Calculated properties

r2SCAN+rVV10 shifted to the HSE06 gap gives C$_{14}$H$_8$O$_3$ (space group P2$_1$2$_1$2) a direct-transition absorption onset at α = 1 × 10⁴ cm⁻¹ of 3.99 eV, a calculated absorption onset relative to the band gap of 0.12 eV, a direct-transition absorption onset at α = 10 × 10⁴ cm⁻¹ of 4.24 eV, a direct absorption coefficient at 589 nm of 0.00 per μm and an ideal solar cell efficiency for a 0.5 μm thick absorber with direct absorption only of 0.0 %. DFT (r2SCAN) gives ilmenite-type ZnGeO3 (space group R-3) a phonon contribution to the Helmholtz free energy (T = 50 K) of 72 meV atom⁻¹, a phonon contribution to the Helmholtz free energy (T = 100 K) of 71 meV atom⁻¹, a phonon contribution to the Helmholtz free energy (T = 200 K) of 63 meV atom⁻¹, a phonon contribution to the Helmholtz free energy (T = 298 K) of 49 meV atom⁻¹, a phonon contribution to the Helmholtz free energy (T = 600 K) of -30 meV atom⁻¹ and a phonon contribution to the Helmholtz free energy (T = 1000 K) of -189 meV atom⁻¹. hybrid DFT (HSE06) gives CaVSi$_2$O$_6$ (space group C2/c) a calculated band gap of 3.36 eV. DFT (r2SCAN) gives RuAuZn intermetallic (space group P4/nmm) a reflectance at 450 nm of 66 %, a reflectance at 550 nm of 62 %, a reflectance at 633 nm of 67 % and a reflectance at 650 nm of 68 %. r2SCAN+rVV10 with HSE06 band edges predicts that Cl on S's site in PtS2 (space group R-3m) has a luminescence band width at 300 K for capture of a hole by the defect with charge 0 of 0.38 eV. hybrid DFT (HSE06) gives Ba$_3$Hf$_2$O$_6$(O$_2$) (space group C2/m) a calculated band gap of 5.02 eV. DFT (r2SCAN) predicts that MnNiPt$_3$ intermetallic (space group Cmcm) has an abs(C$_Q$) for Ni of 23.8 MHz and a highest ν$_{NQR}$(Ni) of 11.9 MHz. DFT (LDA) gives a sheet of Ga3TeSeS (space group Cm) (2 layers) a calculated band gap of 1.11 eV. DFT (r2SCAN) predicts that MnPd$_7$ intermetallic (space group Fm-3m) has a stiffness coefficient c$_{11}$ of 222 GPa, a stiffness coefficient c$_{12}$ of 152 GPa and a stiffness coefficient c$_{44}$ of 80.1 GPa. r2SCAN shifted to the HSE06 gap gives TbRhO$_3$ (terbium rhodium oxide) (space group Pnma) a n$_a$(589 nm) of 2.90, a n$_b$(589 nm) of 2.70 and an index of refraction for c-polarized light (589 nm) of 2.79. r2SCAN + SOC predicts that n-type conduction in Lu$_2$ZrO$_5$ (lutetium zirconium oxide) (space group Cmcm) has a maximum PF/τ at 300 K with a Seebeck coefficient of at least 100 μV/K in magnitude of 2.9 ×10¹⁰ W/(m K² s) and a maximum PF/τ at 600 K with a Seebeck coefficient of at least 100 μV/K in magnitude of 8.6 ×10¹⁰ W/(m K² s). r2SCAN+rVV10 gives C$_{17}$H$_{14}$Cu$_2$I$_2$NP (space group P-1) a stiffness coefficient c$_{24}$ of 1.8 GPa, a stiffness coefficient c$_{25}$ of 0.4 GPa, a stiffness coefficient c$_{26}$ of -1.6 GPa, a stiffness coefficient c$_{34}$ of 0.9 GPa, a stiffness coefficient c$_{35}$ of -1.0 GPa and a stiffness coefficient c$_{36}$ of 2.1 GPa. DFT (r2SCAN) gives PrRe2Si2 (space group Imma) an atomic volume of 18.2 A^3/atom. r2SCAN+rVV10 gives La6SnAs4 (space group Cmcm) an average La Bader charge of 1.49 e, an average Sn Bader charge of -1.92 e and an average As Bader charge of -1.75 e. r2SCAN, with independent particles gives Re$_2$N (rhenium nitride) (space group P6$_3$/mmc) (gap: HSE06, wavelength: 365, period: 100, width: 30, height: 125) a film n at 365 nm of 3.91 and a film extinction coefficient at 365 nm of 2.45. r2SCAN+rVV10 gives tetragonal BiOI (absolute temperature 300 K) a lattice thermal conductivity κ$_L$ of an individual 100 nm crystallite along the a axis of 2.9 W/mK, a κ$_L$ along b in a single 100 nm grain of 2.9 W/mK and a κ$_L$ ∥ c (within one 100 nm grain) of 0.39 W/mK. r2SCAN+rVV10 gives amorphous SiO$_{0.69}$N$_{0.88}$ (remark: a learned potential made the glass) a high-frequency dielectric constant of 3.34 and a static relative permittivity of 7.00. hybrid DFT (HSE06) gives interstitial O in RbNa2BO3 (space group Pmmn) (remark: further charges may be stable) an ε(0/-1) − E$_v$ of 2.48 eV, an E$_c$ − ε(0/-1) of 2.37 eV, an ε(-1/-2) − E$_v$ of 3.31 eV and an E$_c$ − ε(-1/-2) of 1.54 eV. r2SCAN+rVV10 gives K3In2Te4 (space group P1) a rigidity modulus of 6 GPa and a Young's modulus E of 16 GPa. r2SCAN+rVV10 gives a bilayer of ZrGeTe a k$_n$ of 40.7 GPa/nm, a shear stiffness K$_s$ of 45.3 GPa/nm and a vertical gap between the layers' outermost atomic centres of 2.869 Å. DFT (r2SCAN) gives RbSrRhF$_6$ (rubidium strontium rhodium fluoride) (space group F-43m) a calculated band gap of 2.71 eV. MS0 predicts that Hf$_2$N$_2$Se (space group P6$_3$/mmc) ((0001) plane strained biaxially by +1.6%, remaining dimensions unchanged) has a hole conductivity effective mass (directional harmonic mean) of 0.411 m₀, a strain energy per atom of 8.865 meV atom⁻¹ and an average in-plane stress (tensile positive) of 6.386 GPa. DFT (r2SCAN) predicts that the (121) surface of TiFeSi$_2$ (titanium iron silicide) (space group Pbam) has an E$_{surf}$ of 2.08 J m⁻². DFT (r2SCAN) predicts that CaZrV$_2$O$_8$ (calcium zirconium vanadium oxide) (space group I-4m2) has a slope of E$_g$ versus pressure of 6.8 meV/GPa, a calculated change in band gap per unit volumetric strain of -0.98 eV, a calculated change in the smallest direct energy gap per unit volumetric strain of -0.92 eV and a bulk modulus of elasticity of 145 GPa. PET-OMat-S (machine-learned potential) predicts that CdPb4TeSSe3 (space group Pm) has an atomic volume of 29.5 A^3/atom. r2SCAN+rVV10 predicts that I41/amd TiO2(101) on Cmm2 V2MoO8(010), fit 2 has a work of separation W$_{sep}$ of 1.01 J m⁻², a minimum distance across the interface d$_{min}$ of 1.91 Å and an interface dipole of -0.728 eV. MACE-MPA-0 (machine-learned potential) predicts that TlNa$_2$AgO$_2$ (thallium sodium silver oxide) (space group I4/mmm) has a bulk modulus of 38 GPa. r2SCAN+U and HSE06 predicts that Mg$_2$NbVO$_6$ (magnesium niobium vanadium oxide) (space group R3) has a static dielectric constant κ of 25.4. DFT (r2SCAN) predicts that Nb$_6$NiC$_4$ (niobium nickel carbide) (space group Cmcm) has a volume-normalised absorption cross-section of a small spherical particle in water over 400–700 nm of 13 μm²/μm³ and a volume-normalised absorption cross-section of a small spherical particle in water over 700–1350 nm of 4.9 μm²/μm³. r2SCAN+U predicts that MgCrP$_2$O$_7$ (space group C2) has a distance between the nearest phosphorus and oxygen atoms of 1.50 Å, a distance between the nearest magnesium and oxygen atoms of 1.99 Å and a distance between the nearest chromium and oxygen atoms of 2.08 Å. DFT (r2SCAN) predicts that TiV2Pt (space group Ama2) has a calculated band gap of 0.00 eV. r2SCAN+rVV10 predicts that C$_8$H$_8$NO$_9$Pr (space group P-1) has a stiffness coefficient c$_{45}$ of -0.8 GPa, a stiffness coefficient c$_{46}$ of 3.2 GPa and a stiffness coefficient c$_{56}$ of 2.6 GPa.